Nb₄CoRh₅ (P1̄)
functional: r2SCAN
distance to the convex hull: 52 meV per atom
cohesive energy: 6.15 eV per atom
DOS at EF: 0.72 per eV per atom
bare electronic specific heat coefficient γ: 16.9 mJ/(mol K²)
ρ: 10.46 g/cc

NdAuPb (P6₃/mmc)
functional: r2SCAN
remark: 4f levels left out
distance to the convex hull: 150 meV per atom
DOS at EF: 0.34 per eV per atom
bare electronic specific heat coefficient γ: 2.43 mJ/(mol K²)
ρ: 11.52 g/cc
spin-orbit-corrected formation energy per atom: -0.696 eV per atom

LaPdSn₃ (I4mm)
functional: r2SCAN
distance to the convex hull: 52 meV per atom
cohesive energy: 4.21 eV per atom
DOS at EF: 0.25 per eV per atom
bare electronic specific heat coefficient γ: 2.90 mJ/(mol K²)
ρ: 7.76 g/cc
spin-orbit-corrected formation energy per atom: -0.645 eV per atom

ScHf2Al3 (Imma)
functional: r2SCAN
distance to the convex hull: 71 meV per atom
cohesive energy: 4.99 eV per atom
DOS at EF: 0.69 per eV per atom
bare electronic specific heat coefficient γ: 9.72 mJ/(mol K²)
ρ: 7.11 g/cc
spin-orbit-corrected formation energy per atom: -0.404 eV per atom

TiRu₅Ga₄ (P4/mmm)
functional: r2SCAN
distance to the convex hull: 40 meV per atom
cohesive energy: 5.21 eV per atom
DOS at EF: 0.72 per eV per atom
bare electronic specific heat coefficient γ: 16.9 mJ/(mol K²)
ρ: 10.11 g/cc

ScHfBi (I4/mmm)
functional: r2SCAN
distance to the convex hull: 107 meV per atom
cohesive energy: 4.68 eV per atom
DOS at EF: 0.95 per eV per atom
bare electronic specific heat coefficient γ: 6.72 mJ/(mol K²)
ρ: 10.03 g/cc
spin-orbit-corrected formation energy per atom: -0.425 eV per atom

NiIr₃ (Pmmm)
functional: r2SCAN
distance to the convex hull: 25 meV per atom
cohesive energy: 6.49 eV per atom
DOS at EF: 0.89 per eV per atom
bare electronic specific heat coefficient γ: 8.40 mJ/(mol K²)
ρ: 19.7 g/cc
spin-orbit-corrected formation energy per atom: 0.004 eV per atom

YCrAl₅ (P4/mmm)
functional: r2SCAN
distance to the convex hull: 115 meV per atom
cohesive energy: 3.90 eV per atom
DOS at EF: 0.36 per eV per atom
bare electronic specific heat coefficient γ: 5.95 mJ/(mol K²)
ρ: 3.52 g/cc

Ba₃Ag₂Si₂ (C2/m)
functional: r2SCAN
distance to the convex hull: 64 meV per atom
cohesive energy: 3.39 eV per atom
DOS at EF: 0.67 per eV per atom
bare electronic specific heat coefficient γ: 11.06 mJ/(mol K²)
ρ: 5.15 g/cc

Ca2CuAu4Al3 (P-4m2)
functional: r2SCAN
distance to the convex hull: 61 meV per atom
cohesive energy: 3.85 eV per atom
DOS at EF: 0.44 per eV per atom
bare electronic specific heat coefficient γ: 10.4 mJ/(mol K²)
ρ: 8.45 g/cc
spin-orbit-corrected formation energy per atom: -0.619 eV per atom

HfCoB₄ (Cmmm)
functional: r2SCAN
distance to the convex hull: 24 meV per atom
cohesive energy: 6.58 eV per atom
DOS at EF: 0.33 per eV per atom
bare electronic specific heat coefficient γ: 4.62 mJ/(mol K²)
ρ: 9.06 g/cc
spin-orbit-corrected formation energy per atom: -0.605 eV per atom

Y₂Sc₄Ni₃C₃ (C2/c)
functional: r2SCAN
distance to the convex hull: 98 meV per atom
cohesive energy: 5.53 eV per atom
DOS at EF: 0.17 per eV per atom
bare electronic specific heat coefficient γ: 4.8 mJ/(mol K²)
ρ: 4.98 g/cc

Sr₂Mg₅Si₃ (P4mm)
functional: r2SCAN
distance to the convex hull: 34 meV per atom
cohesive energy: 2.93 eV per atom
DOS at EF: 0.22 per eV per atom
bare electronic specific heat coefficient γ: 5.2 mJ/(mol K²)
ρ: 2.63 g/cc

V₆Cr₅Mn (Immm)
functional: r2SCAN
distance to the convex hull: 17 meV per atom
cohesive energy: 4.08 eV per atom
DOS at EF: 0.83 per eV per atom
bare electronic specific heat coefficient γ: 23.4 mJ/(mol K²)
ρ: 6.76 g/cc

V₅RuGe₂ (P4̄m2)
functional: r2SCAN
distance to the convex hull: 0.0 meV per atom
cohesive energy: 5.15 eV per atom
DOS at EF: 0.52 per eV per atom
bare electronic specific heat coefficient γ: 9.68 mJ/(mol K²)
ρ: 7.90 g/cc

Mg8Cu2Ag (C2/m)
functional: r2SCAN
distance to the convex hull: 64 meV per atom
cohesive energy: 2.25 eV per atom
DOS at EF: 0.29 per eV per atom
bare electronic specific heat coefficient γ: 7.5 mJ/(mol K²)
ρ: 3.45 g/cc

Y₂Ni₃B₆ (Cmmm)
functional: r2SCAN
distance to the convex hull: 8 meV per atom
cohesive energy: 6.00 eV per atom
DOS at EF: 0.32 per eV per atom
bare electronic specific heat coefficient γ: 8.2 mJ/(mol K²)
ρ: 6.03 g/cc

Hf₄Ir₃Cu (I4/mmm)
functional: r2SCAN
distance to the convex hull: 48 meV per atom
cohesive energy: 7.15 eV per atom
DOS at EF: 0.54 per eV per atom
bare electronic specific heat coefficient γ: 10.16 mJ/(mol K²)
ρ: 16.14 g/cc
spin-orbit-corrected formation energy per atom: -0.815 eV per atom

Ba3Pt2In3 (Cmcm)
functional: r2SCAN
distance to the convex hull: 37 meV per atom
cohesive energy: 3.83 eV per atom
DOS at EF: 0.66 per eV per atom
bare electronic specific heat coefficient γ: 12.40 mJ/(mol K²)
ρ: 7.72 g/cc
spin-orbit-corrected formation energy per atom: -0.724 eV per atom

MgZn₂Ga₆ (C2/c)
functional: r2SCAN
distance to the convex hull: 89 meV per atom
cohesive energy: 2.38 eV per atom
DOS at EF: 0.27 per eV per atom
bare electronic specific heat coefficient γ: 5.85 mJ/(mol K²)
ρ: 5.87 g/cc

Nb₂InB (P6₃/mmc)
functional: r2SCAN
distance to the convex hull: 19 meV per atom
cohesive energy: 5.84 eV per atom
DOS at EF: 0.25 per eV per atom
bare electronic specific heat coefficient γ: 2.32 mJ/(mol K²)
ρ: 7.83 g/cc

Pd₄Sn₃Si (Pm)
functional: r2SCAN
distance to the convex hull: 35 meV per atom
cohesive energy: 4.33 eV per atom
DOS at EF: 0.26 per eV per atom
bare electronic specific heat coefficient γ: 4.88 mJ/(mol K²)
ρ: 9.15 g/cc
spin-orbit-corrected formation energy per atom: -0.468 eV per atom

Pd₂CuGa (I4/mmm)
functional: r2SCAN
distance to the convex hull: 0.0 meV per atom
cohesive energy: 4.23 eV per atom
DOS at EF: 0.23 per eV per atom
bare electronic specific heat coefficient γ: 2.20 mJ/(mol K²)
ρ: 10.49 g/cc

LaCu₃Si (I4mm)
functional: r2SCAN
distance to the convex hull: 55 meV per atom
cohesive energy: 4.41 eV per atom
DOS at EF: 0.60 per eV per atom
bare electronic specific heat coefficient γ: 7.10 mJ/(mol K²)
ρ: 6.95 g/cc